When the Ir_Mo + Mo_Ir antisite pair in AuCd-type MoIr (charge: 0) is calculated with r2SCAN meta-GGA, the energy to exchange two nearby atoms is 1.27 eV.